Computed values

Formula, Symmetry, System, Theory, Remark, Result
Li2TaNbO6, R3, holes, HSE06 with spin–orbit coupling, -, Seebeck coefficient at 900 K and a carrier concentration of 1e+18 cm⁻³ 887 uV/K; Seebeck coefficient at 900 K and a carrier concentration of 1e+19 cm⁻³ 689 uV/K; Seebeck coefficient at 900 K and a carrier concentration of 1e+20 cm⁻³ 491 uV/K; Seebeck coefficient at 900 K and a carrier concentration of 1e+21 cm⁻³ 296 uV/K
beryllium sulfide, P6_3mc, conduction-band electrons, HSE06 with spin–orbit coupling, -, Seebeck coefficient at 900 K and a carrier concentration of 1e+18 cm⁻³ -622 uV/K; Seebeck coefficient at 900 K and a carrier concentration of 1e+19 cm⁻³ -424 uV/K; Seebeck coefficient at 900 K and a carrier concentration of 1e+20 cm⁻³ -229 uV/K; Seebeck coefficient at 900 K and a carrier concentration of 1e+21 cm⁻³ -74 uV/K
ZnSb2, P21/c, electrons, HSE06 with spin–orbit coupling, -, Seebeck coefficient at 900 K and a carrier concentration of 1e+18 cm⁻³ -416 uV/K; Seebeck coefficient at 900 K and a carrier concentration of 1e+19 cm⁻³ -428 uV/K; Seebeck coefficient at 900 K and a carrier concentration of 1e+20 cm⁻³ -244 uV/K; Seebeck coefficient at 900 K and a carrier concentration of 1e+21 cm⁻³ -78 uV/K
YAlS3, Pnma, holes, HSE06 with spin–orbit coupling, -, Seebeck coefficient at 900 K and a carrier concentration of 1e+18 cm⁻³ 680 uV/K; Seebeck coefficient at 900 K and a carrier concentration of 1e+19 cm⁻³ 482 uV/K; Seebeck coefficient at 900 K and a carrier concentration of 1e+20 cm⁻³ 290 uV/K; Seebeck coefficient at 900 K and a carrier concentration of 1e+21 cm⁻³ 127 uV/K
Cd2SeS, P-4m2, holes, HSE06 with spin–orbit coupling, -, Seebeck coefficient at 900 K and a carrier concentration of 1e+18 cm⁻³ 700 uV/K; Seebeck coefficient at 900 K and a carrier concentration of 1e+19 cm⁻³ 502 uV/K; Seebeck coefficient at 900 K and a carrier concentration of 1e+20 cm⁻³ 310 uV/K; Seebeck coefficient at 900 K and a carrier concentration of 1e+21 cm⁻³ 150 uV/K
AgBSe2, I-42d, holes, r2SCAN with spin–orbit coupling, -, Seebeck coefficient at 900 K and a carrier concentration of 1e+18 cm⁻³ 788 uV/K; Seebeck coefficient at 900 K and a carrier concentration of 1e+19 cm⁻³ 590 uV/K; Seebeck coefficient at 900 K and a carrier concentration of 1e+20 cm⁻³ 393 uV/K; Seebeck coefficient at 900 K and a carrier concentration of 1e+21 cm⁻³ 205 uV/K
AgCuCdGeSe4, I-4, conduction-band electrons, HSE06 with spin–orbit coupling, -, Seebeck coefficient at 900 K and a carrier concentration of 1e+18 cm⁻³ -343 uV/K; Seebeck coefficient at 900 K and a carrier concentration of 1e+19 cm⁻³ -176 uV/K; Seebeck coefficient at 900 K and a carrier concentration of 1e+20 cm⁻³ -82 uV/K
Cu2HgSiSe3S, Cm, electrons, HSE06 with spin–orbit coupling, -, Seebeck coefficient at 900 K and a carrier concentration of 1e+18 cm⁻³ -410 uV/K; Seebeck coefficient at 900 K and a carrier concentration of 1e+19 cm⁻³ -226 uV/K; Seebeck coefficient at 900 K and a carrier concentration of 1e+20 cm⁻³ -119 uV/K
SrPtGeO5, C2/c, holes, HSE06 with spin–orbit coupling, -, Seebeck coefficient at 900 K and a carrier concentration of 1e+18 cm⁻³ 794 uV/K; Seebeck coefficient at 900 K and a carrier concentration of 1e+19 cm⁻³ 595 uV/K; Seebeck coefficient at 900 K and a carrier concentration of 1e+20 cm⁻³ 396 uV/K; Seebeck coefficient at 900 K and a carrier concentration of 1e+21 cm⁻³ 193 uV/K
CaGeO3 perovskite, Pnma, holes, HSE06 with spin–orbit coupling, -, Seebeck coefficient at 900 K and a carrier concentration of 1e+18 cm⁻³ 833 uV/K; Seebeck coefficient at 900 K and a carrier concentration of 1e+19 cm⁻³ 634 uV/K; Seebeck coefficient at 900 K and a carrier concentration of 1e+20 cm⁻³ 437 uV/K; Seebeck coefficient at 900 K and a carrier concentration of 1e+21 cm⁻³ 244 uV/K
PtOF2, Pca2_1, holes, r2SCAN with spin–orbit coupling, "The undoped crystal's own electrons and holes change the coefficient by 10 μV/K or more up to 10¹⁸ per cm³ at 600 K and up to 10²⁰ at 900 K, and the second set's often at heavier doping and lower temperature too. Those values, of which some even have their sign reversed, hang on the gap, and on giving electrons and holes the same relaxation time. r2SCAN usually makes a gap too narrow. HSE06 gives these bands a gap of 2.24 eV; The holes are so heavy that they may hop rather than move in bands, which the calculation assumes", Seebeck coefficient at 900 K and a carrier concentration of 1e+18 cm⁻³ -330 uV/K; Seebeck coefficient at 900 K and a carrier concentration of 1e+19 cm⁻³ 102 uV/K; Seebeck coefficient at 900 K and a carrier concentration of 1e+20 cm⁻³ 404 uV/K; Seebeck coefficient at 900 K and a carrier concentration of 1e+21 cm⁻³ 218 uV/K
KZn4Sb3O12, R3, electrons, r2SCAN with spin–orbit coupling, -, Seebeck coefficient at 900 K and a carrier concentration of 1e+18 cm⁻³ -478 uV/K; Seebeck coefficient at 900 K and a carrier concentration of 1e+19 cm⁻³ -284 uV/K; Seebeck coefficient at 900 K and a carrier concentration of 1e+20 cm⁻³ -115 uV/K
layered lithium niobite, -, holes, r2SCAN with spin–orbit coupling, -, Seebeck coefficient at 900 K and a carrier concentration of 1e+18 cm⁻³ 617 uV/K; Seebeck coefficient at 900 K and a carrier concentration of 1e+19 cm⁻³ 420 uV/K; Seebeck coefficient at 900 K and a carrier concentration of 1e+20 cm⁻³ 230 uV/K; Seebeck coefficient at 900 K and a carrier concentration of 1e+21 cm⁻³ 93 uV/K
Bi3SbO7, P-1, electrons, r2SCAN with spin–orbit coupling, -, Seebeck coefficient at 900 K and a carrier concentration of 1e+18 cm⁻³ -698 uV/K; Seebeck coefficient at 900 K and a carrier concentration of 1e+19 cm⁻³ -500 uV/K; Seebeck coefficient at 900 K and a carrier concentration of 1e+20 cm⁻³ -303 uV/K; Seebeck coefficient at 900 K and a carrier concentration of 1e+21 cm⁻³ -119 uV/K
MgZnO2, P3m1, conduction-band electrons, HSE06 with spin–orbit coupling, -, Seebeck coefficient at 900 K and a carrier concentration of 1e+18 cm⁻³ -482 uV/K; Seebeck coefficient at 900 K and a carrier concentration of 1e+19 cm⁻³ -288 uV/K; Seebeck coefficient at 900 K and a carrier concentration of 1e+20 cm⁻³ -118 uV/K
Ag6GeO4(SO4), I4_1/amd, holes, r2SCAN with spin–orbit coupling, "The undoped crystal's own electrons and holes change the coefficient by 10 μV/K or more up to 10²⁰ per cm³ at 300 K, up to 10²⁰ at 600 K and up to 10²¹ at 900 K, and the second set's often at heavier doping and lower temperature too. Those values, of which some even have their sign reversed, hang on the gap, and on giving electrons and holes the same relaxation time. r2SCAN can close a real gap. HSE06 gives these bands a gap of 0.78 eV", Seebeck coefficient at 900 K and a carrier concentration of 1e+18 cm⁻³ -79 uV/K; Seebeck coefficient at 900 K and a carrier concentration of 1e+19 cm⁻³ -75 uV/K; Seebeck coefficient at 900 K and a carrier concentration of 1e+20 cm⁻³ -35 uV/K; Seebeck coefficient at 900 K and a carrier concentration of 1e+21 cm⁻³ 74 uV/K